{"compound": "In2 S2 Se1 Si1", "space_group": "P-1", "system": "freestanding sheet, 1 monolayer", "method": "r2SCAN+rVV10", "cleaving energy [J m⁻²]": 0.4}